First-principles data

La2NiPd3Sn4 [P-4m2] by DFT-r2SCAN => principal EFG component Vzz at the La site 3.46 ×10²¹ V/m², electric field gradient asymmetry η at the lanthanum nucleus 0.03, La quadrupolar coupling constant CQ (absolute value) 17.2 MHz, La NQR frequency ν_NQR (highest line) 3.69 MHz, principal EFG component Vzz at the Ni site -0.11 ×10²¹ V/m², electric field gradient asymmetry η at the nickel nucleus 0.00
LaPt6Ga4 [P-6m2] by DFT-r2SCAN => DOS at EF with SOC 0.44 per eV per atom
CaPdCuAs2 [I-4m2] by DFT-r2SCAN => worst-axis resistivity scaling figure of merit ρ0 × λ 20.7 ×10⁻¹⁶ Ω m²
RbAgF3 [I4/mcm] by r2SCAN with spin–orbit coupling (remark: The undoped crystal's own electrons and holes change the coefficient by 10 μV/K or more up to 10²¹ per cm³ at 300 K, up to 10²¹ at 600 K and up to 10²¹ at 900 K, and the second set's often at heavier doping and lower temperature too. Those values, of which some even have their sign reversed, hang on the overlap, and on giving electrons and holes the same relaxation time. r2SCAN can close a real gap. HSE06 gives these bands no gap) => Seebeck coefficient α at 300 K without doping -9 μV K⁻¹, Seebeck coefficient α at 600 K without doping -8 μV K⁻¹, Seebeck coefficient α at 900 K without doping -2 μV K⁻¹
Zr2Co2Al [P4/mbm] by DFT-r2SCAN => ε2^inter(0.5 eV) 79, ε2^inter(0.75 eV) 52, ε2^inter(1 eV) 35, ε2^inter(1.25 eV) 30, ε2^inter(1.5 eV) 32, ε2^inter(2 eV) 25
YMn2AlO2(BO3)2 [Pc] by r2SCAN+U => hole effective mass mh* at 3° from the (100) normal 7.3 m₀, hole eff. mass (3° from c) 17 m₀
Pd5Cu4Au [P4/mmm] by DFT-r2SCAN => free-carrier plasma frequency 5.44 eV, RMS Fermi velocity 5.04 ×10⁵ m/s, ρ0 × λ 10.6 ×10⁻¹⁶ Ω m², smallest principal plasma frequency 4.95 eV, maximum plasma frequency 5.67 eV, figure of merit ρλ along the optimal transport axis 9.94 ×10⁻¹⁶ Ω m²
ordered ScAs0.5Sb0.5 [P4/mmm], P2/m order with 67% unlike pairs by MACE-MPA-0 (machine-learned potential) => mean atomic volume 23.3 Å^3/atom
tantalum diboride (TaB2) [I4_1/amd] by DFT-r2SCAN => volume-normalised absorption cross-section of a small spherical particle in water over 400–700 nm 18 μm²/μm³, volume-normalised absorption cross-section of a small spherical particle in water over 700–1350 nm 2.0 μm²/μm³
TiMnFeSb [F-43m] by DFT-r2SCAN => mean atomic volume 15.3 Å^3/atom
Sc2Hf3Zr2 [C2/m] by DFT-r2SCAN => DOS at EF with SOC 0.90 per eV per atom, cohesive energy including spin-orbit coupling 5.27 eV per atom
Sb3AsTe6 [P2_1/m], holes in the valence band by r2SCAN with spin–orbit coupling (remark: The undoped crystal's own electrons and holes change the coefficient by 10 μV/K or more up to 10¹⁹ per cm³ at 300 K, up to 10²⁰ at 600 K and up to 10²⁰ at 900 K, and the second set's often at heavier doping and lower temperature too. Those values, of which some even have their sign reversed, hang on the gap, and on giving electrons and holes the same relaxation time. r2SCAN usually makes a gap too narrow. HSE06 gives these bands a gap of 0.28 eV) => largest ratio of power factor to scattering time at 300 K 8.7 ×10¹⁰ W/(m K² s), largest ratio of power factor to scattering time at 600 K 12 ×10¹⁰ W/(m K² s), largest ratio of power factor to scattering time at 900 K 13 ×10¹⁰ W/(m K² s)
BaAl2Si3O4N4 [Cmc2_1] by DFT-r2SCAN => nearest-neighbour Si–O distance 1.63 angstrom, nearest-neighbour Si–N distance 1.70 angstrom, nearest-neighbour Al–O distance 1.71 angstrom, nearest-neighbour Ba–O distance 2.85 angstrom
La2O2Se (01-11) with an AlN (10-10) overlayer by r2SCAN+rVV10 => separation work 1.40 J/m², minimum interfacial distance 1.80 angstrom, interface dipole barrier 0.833 eV
TaNbCAs [P6_3mc] by DFT-r2SCAN => ΔHf -0.71 eV per atom
Sb2Si3O9 [P6_3/m], at 300 K by r2SCAN+rVV10 => phonon frequency below which 50% of the heat is carried for a grain size of 100 nm 55 1/cm, phonon frequency below which 90% of the heat is carried for a grain size of 100 nm 269 1/cm
YBiSe3 [R3m], temperature: 300 by Boltzmann equation in the hybrid HSE06+D3 (remark: relaxed again to a volume 9% smaller than its try's) => direction-averaged lattice thermal conductivity κ_lat at 300 K from the HSE06 phonon BTE 3.60 W/mK, smallest principal value of the HSE06 BTE lattice thermal conductivity tensor at 300 K 1.68 W/mK, ratio of κL along the most conductive direction to that along the least conductive at 300 K (Boltzmann transport, HSE06) 2.72, average phonon linewidth as a percentage of frequency at 300 K from a BTE calculation at the HSE06 level 1.33 %, coherence fraction κC/κL at 300 K (HSE06, BTE) 1.92 %
Li7Sn2 [Cmmm] by HSE06 with spin–orbit coupling => intrinsic Seebeck coefficient along the c axis at 300 K -2 μV K⁻¹, intrinsic Seebeck coefficient along the c axis at 600 K -1 μV K⁻¹, intrinsic Seebeck coefficient along the c axis at 900 K 1 μV K⁻¹
Sc5O2 [C2/c] by DFT-r2SCAN => C44 66.9 GPa, C55 75.9 GPa, C66 59.6 GPa, C15 -5.4 GPa, C25 8.8 GPa, C35 0.0 GPa
Sc2MgPd2 [Immm] by DFT-r2SCAN => unscreened Drude plasma frequency ħω_p 4.21 eV, lowest unscreened intraband plasma energy over electric-field directions 2.99 eV, lowest plasmon energy ħω_pl 10.29 eV, plasmonic FOM (−Re ε/Im ε) at 633 nm 0.35, absorptance averaged over the solar spectrum in the opaque limit 41 %, T_lum (film thickness 10 nm) 39 %
BaAu2SnSe4 [I222] by DFT-HSE06 => mean atomic volume 30.2 Å^3/atom
Fe11O12 [P-1] by r2SCAN+U => ΔHf -1.47 eV per atom
zinc phosphorus triselenide (Zn2P2Se6) [R-3], (10-11) facet, terminated by Se over Zn by r2SCAN+rVV10 => direction-averaged surface stress (tensile positive) 0.4 N/m
SrFe3O(PO4)3(100) surface [P2_1/m], terminated by O over 2 O by r2SCAN+U => Δz of surface O (positive away from the slab center) -0.01 angstrom